Calculated properties

## monoclinic I5 Sb1 Sr4 in C2/m, #12
DFT-HSE06 results
calculated bandgap: 2.17 eV

## Mn(HF2)F3 in C2/c
r2SCAN+U+rVV10 results
calculated bandgap: 1.59 eV

## Ca2CuIrN2 in Pmmm
DFT-HSE06 results
calculated bandgap: 0.00 eV

## rhombohedral lithium neptunium sulfide (Li7NpS6) in R3, #146
DFT-HSE06 results
calculated bandgap: 1.97 eV

## hexagonal cesium rubidium gold phosphide (Cs2Rb3AuP2) in P6_3/mmc, #194
r2SCAN+rVV10 results
calculated bandgap: 0.44 eV

## L12 AlCu3 in Pm-3m, #221
rSCAN results
calculated bandgap: 0.00 eV

## tetragonal intermetallic TiRuPtAl(110) in P4mm, #99, film thickness 4.4 Å
DFT-r2SCAN results
calculated bandgap: 0.00 eV

## cubic cesium calcium cadmium chloride (Cs4CaCd3Cl12) in Im-3m, #229
DFT-HSE06 results
calculated bandgap: 4.10 eV

## triclinic C17H17N3O3 in P-1, #2
DFT-HSE06 results
calculated bandgap: 3.78 eV

## tetragonal Hg1 Mn4 Se1 Te4 in I-4, #82
DFT-HSE06 results
remark: not the ground state
calculated bandgap: 1.35 eV

## monoclinic titanium tin oxide (Ti3SnO8) in P2, #3
DFT-HSE06 results
calculated bandgap: 4.01 eV

## orthorhombic intermetallic Mn2Fe2Pd3Ni in F222, #22
DFT-HSE06 results
calculated bandgap: 0.00 eV

## BaCuZn2 in R3m
DFT-PBEsol results
calculated bandgap: 0.00 eV

## monoclinic copper molybdenum fluoride (CuMoF5) in C2/c, #15
DFT-HSE06 results
calculated bandgap: 1.88 eV

## triclinic Bi1 O22 Sr4 V6 W1 in P1, #1
DFT-HSE06 results
calculated bandgap: 0.45 eV

## monoclinic barium strontium titanium oxide (Ba3Sr2Ti5O15) in C2/m, #12
DFT-r2SCAN results
calculated bandgap: 2.19 eV
experiment: Ba0.6Sr0.4TiO3 (alloy, Pm-3m): optical gap = 3.1 eV (ceramic, UV-vis absorption)

## monoclinic As1 Se2 Tl1 in Cc, #9
DFT-HSE06 results
calculated bandgap: 1.20 eV

## monoclinic Ba1 Bi1 Fe1 La1 O6 in Cm, #8
PBEsol+SOC results
calculated bandgap: 0.00 eV

## orthorhombic mercury nickel fluoride (HgNiF2) in Fdd2, #43
DFT-HSE06 results
calculated bandgap: 1.40 eV

## trigonal calcium rhodium hydride (Ca3Rh2H12) in P-3m1, #164
DFT-HSE06 results
calculated bandgap: 3.86 eV

## tetragonal Ge2 W1 in I4/mmm, #139
TM results
remark: doubtful: the cell isn't fully relaxed
calculated bandgap: 0.00 eV

## hexagonal yttrium lithium oxide (YLiO2) in P6_3/mmc, #194
DFT-HSE06 results
calculated bandgap: 4.90 eV

## FrRuF6 in R-3m
DFT-r2SCAN results
calculated bandgap: 2.29 eV

## monoclinic thallium indium sulfide (TlIn5S7) in P2_1/m, #11
DFT-HSE06 results
calculated bandgap: 1.34 eV